Computed values

| Crystal | Space group | System | Method | Result |
|---|---|---|---|---|
| nickel ruthenium arsenide NiRuAs | F4̄3m, No. 216 | - | r2SCAN meta-GGA | Ni 3d contribution to N(E_F) in states per eV per Ni atom 0.39; Ru 4d contribution to N(E_F) in states per eV per Ru atom 0.75; As 4s contribution to N(E_F) in states per eV per As atom 0.035; As 4p contribution to N(E_F) in states per eV per As atom 0.13 |
| intermetallic Y₆AlSn | P4/mmm, No. 123 | in the Sc₆AlSn lattice | optB88-vdW | density of states N(E) averaged over approximately E_F ± 0.2 eV 0.957 states/eV per atom |